- Sc$_{3}$GaO$_{6}$ in Cmc2$_{1}$, No. 36, holes: r2SCAN+SOC largest ratio of power factor to scattering time at 300 K 8.2 ×10¹⁰ W/(m K² s), largest ratio of power factor to scattering time at 600 K 25 ×10¹⁰ W/(m K² s), largest ratio of power factor to scattering time at 900 K 35 ×10¹⁰ W/(m K² s)
- Li$_{2}$CuAs in P6$_{3}$/mmc, No. 194, holes: r2SCAN+SOC (remark: The undoped crystal's own electrons and holes change the coefficient by 10 μV/K or more up to 10²¹ per cm³ at 300 K, up to 10²¹ at 600 K and up to 10²¹ at 900 K, and the second set's often at heavier doping and lower temperature too. Those values hang on the overlap, and on giving electrons and holes the same relaxation time. r2SCAN can close a real gap. HSE06 gives these bands no gap) largest ratio of power factor to scattering time at 300 K 4.8 ×10¹⁰ W/(m K² s), largest ratio of power factor to scattering time at 600 K 12 ×10¹⁰ W/(m K² s), largest ratio of power factor to scattering time at 900 K 20 ×10¹⁰ W/(m K² s)
- Sr$_{2}$YAlS$_{5}$ in Cmc2$_{1}$, No. 36, holes: HSE06+SOC largest ratio of power factor to scattering time at 300 K 4.5 ×10¹⁰ W/(m K² s), largest ratio of power factor to scattering time at 600 K 11 ×10¹⁰ W/(m K² s), largest ratio of power factor to scattering time at 900 K 19 ×10¹⁰ W/(m K² s)
- KLi$_{2}$BO$_{3}$ in Pnma, No. 62, n-type carriers: HSE06+SOC largest ratio of power factor to scattering time at 300 K 3.2 ×10¹⁰ W/(m K² s), largest ratio of power factor to scattering time at 600 K 8.9 ×10¹⁰ W/(m K² s), largest ratio of power factor to scattering time at 900 K 16 ×10¹⁰ W/(m K² s)
- SrSn2O3 in Pcca, electrons: HSE06+SOC largest ratio of power factor to scattering time at 300 K 10 ×10¹⁰ W/(m K² s), largest ratio of power factor to scattering time at 600 K 24 ×10¹⁰ W/(m K² s), largest ratio of power factor to scattering time at 900 K 35 ×10¹⁰ W/(m K² s)
- Ba2BiScO5 in Cmc21, electrons: r2SCAN+SOC largest ratio of power factor to scattering time at 300 K 12 ×10¹⁰ W/(m K² s), largest ratio of power factor to scattering time at 600 K 25 ×10¹⁰ W/(m K² s), largest ratio of power factor to scattering time at 900 K 34 ×10¹⁰ W/(m K² s)
- SrBiGaO$_{4}$ in Cmcm, No. 63, n-type carriers: HSE06+SOC largest ratio of power factor to scattering time at 300 K 3.5 ×10¹⁰ W/(m K² s), largest ratio of power factor to scattering time at 600 K 9.8 ×10¹⁰ W/(m K² s), largest ratio of power factor to scattering time at 900 K 19 ×10¹⁰ W/(m K² s)
- thortveitite-type Ca$_{2}$As$_{2}$O$_{7}$, n-type carriers: r2SCAN+SOC largest ratio of power factor to scattering time at 300 K 3.0 ×10¹⁰ W/(m K² s), largest ratio of power factor to scattering time at 600 K 8.2 ×10¹⁰ W/(m K² s), largest ratio of power factor to scattering time at 900 K 14 ×10¹⁰ W/(m K² s)